| Crystal | System | Theory | Reorganisation energy λ for hole capture by a centre of charge -1 [eV] | avg. phonon energy (h⁺ capture at q = -1) [meV] | Lower bound on the HR factor for hole capture at charge -1 |
|---|---|---|---|---|---|
| 4H-SiC | vanadium substituting for Si, site 2a at 0 0 0 | DD-RSH-CAM | 0.39 | 92 | 4.2 |